At the r2SCAN+rVV10 level, PdBi₃ (space group #204) shows a nearest-neighbour Pd–Bi distance of 2.76 Å.

At the vdW-DF-C09 level, the (100) surface of Co3Al2B2 (space group Cmmm) (5.8 Å film) (remark: doubtful: the cells may differ in a second way, such as a distortion that only some of them made, so their differences needn't come from the stated change) shows an average DOS within approximately ±0.2 eV of the Fermi level of 0.776 states/eV per atom and a spin polarization near E_F of -22.16 %.

At the HSE06 level, PbTmCuSe₃ (space group #62) (remark: 4f levels left out) shows a calculated electronic band gap of 1.96 eV.

According to r2SCAN, Au₆GaGe (space group #2) has a real part of the relative permittivity at 633 nm of -21 and an imaginary part of the relative permittivity at 633 nm of 20.

At the r2SCAN level, Ca₃Ir₈B₆ (space group #69) shows a ⟨V_Bader⟩(Ca) of 12.3 Å³, a ⟨V_Bader⟩(Ir) of 18.6 Å³ and a ⟨V_Bader⟩(B) of 7.5 Å³.

According to r2SCAN, Al₃SbTe₆ (space group #163) has a magnetization M of 0.00 μ_B/atom.

According to PBEsol, Y₄Ti₄Pb₃Ge (space group #107) has a frequency of the lowest Γ-point optical mode (negative values denote imaginary frequencies) of 64.82 1/cm.

According to r2SCAN with HSE06 band edges, a F self-interstitial (Fᵢ) in K₂LiGaF₆ (space group #225) (at the defect's most favorable μ limit) has a formation energy E_f of the defect with charge 0 for a Fermi level at the top of the valence band of 2.53 eV and a formation energy E_f of the defect with charge -1 for a Fermi level at the top of the valence band of 6.10 eV.

At the PBEsol level, chalcopyrite copper gallium ditelluride shows a formation enthalpy of -0.24 eV per atom. As measured, it has a formation enthalpy of -168.2 kJ/mol.

According to r2SCAN, CsLiCl2 (space group C2/c) has a G-modulus of 8 GPa and an elastic modulus of 20 GPa.

According to r2SCAN+rVV10, In4AsSe3 (space group I4/mmm) has an orbital-resolved DOS at E_F for In 5s (eV⁻¹ per In atom) of 0.27, an orbital-resolved DOS at E_F for In 5p (eV⁻¹ per In atom) of 0.13, an orbital-resolved DOS at E_F for As 4s (eV⁻¹ per As atom) of 0.023, an orbital-resolved DOS at E_F for As 4p (eV⁻¹ per As atom) of 0.21 and an orbital-resolved DOS at E_F for Se 4p (eV⁻¹ per Se atom) of 0.23.

According to r2SCAN, Ag2FeO4 (space group Fd-3m) has a largest site-resolved magnetic moment of 1.32 μ_B, a μ_0M of 0.00 T and an energy of the lowest non-ferromagnetic order relative to the ferromagnetic state of -10 meV per magnetic atom.